DFT results

DFT-r2SCAN run on BaCuZn2 (space group R-3m, rhombohedral) finished: reflectivity at 450 nm = 40 %, reflectivity at 550 nm = 67 %, reflectivity at 633 nm = 70 %, reflectivity at 650 nm = 70 %
DFT-r2SCAN run on Ca4NiGa3 (space group Pmm2, orthorhombic) finished: reflectivity at 450 nm = 51 %, reflectivity at 550 nm = 52 %, reflectivity at 633 nm = 60 %, reflectivity at 650 nm = 61 %
DFT-r2SCAN run on Mg2Ga3Al3 (space group Pmmm, orthorhombic) finished: reflectivity at 450 nm = 87 %, reflectivity at 550 nm = 86 %, reflectivity at 633 nm = 85 %, reflectivity at 650 nm = 85 %
DFT-r2SCAN run on Ca9In4N (space group I4/m) finished: reflectivity at 450 nm = 42 %, reflectivity at 550 nm = 43 %, reflectivity at 633 nm = 56 %, reflectivity at 650 nm = 57 %
DFT-r2SCAN run on CaAg3In2 (space group C2/m, monoclinic) finished: reflectivity at 450 nm = 63 %, reflectivity at 550 nm = 67 %, reflectivity at 633 nm = 67 %, reflectivity at 650 nm = 68 %
r²SCAN+rVV10 run on PdPt3Se8 (space group R-3m) finished: reflectivity at 450 nm = 48 %, reflectivity at 550 nm = 48 %, reflectivity at 633 nm = 46 %, reflectivity at 650 nm = 46 %
DFT-r2SCAN run on Sr5Ir2Zn5 (space group C2/m, monoclinic) finished: reflectivity at 450 nm = 46 %, reflectivity at 550 nm = 48 %, reflectivity at 633 nm = 49 %, reflectivity at 650 nm = 49 %
r²SCAN+rVV10 run on SrCaCu2 (space group R3m) finished: reflectivity at 450 nm = 49 %, reflectivity at 550 nm = 66 %, reflectivity at 633 nm = 74 %, reflectivity at 650 nm = 74 %